{"compound": "Ge8Te7Se", "space_group": "R3m", "method": "r2SCAN+rVV10", "formation energy from the elements [eV per atom]": -0.1}
{"compound": "monoclinic O11Te4Yb2", "space_group": "C2/c, #15", "method": "DFT-r2SCAN", "formation energy relative to the convex hull [meV/atom]": 0.0, "cohesion energy [eV per atom]": 4.46, "calculated density [g/cc]": 7.09, "spin-orbit-corrected formation energy per atom [eV per atom]": -1.847}
{"compound": "tetragonal LaOSn(201) surface", "space_group": "P4/nmm, #129", "method": "DFT-r2SCAN", "work function [eV]": 3.1}
{"compound": "Rb2Ca2NpO6", "space_group": "C2/m", "method": "r2SCAN+U", "Vzz at the Rb nucleus [×10²¹ V/m²]": -9.27, "η of the EFG at Rb": 0.26, "modulus of the rubidium nuclear quadrupole coupling e²Qq/h [MHz]": 29.9, "frequency of the uppermost Rb NQR line [MHz]": 15.1, "Vzz at the Ca nucleus [×10²¹ V/m²]": 3.38, "η of the EFG at Ca": 0.07}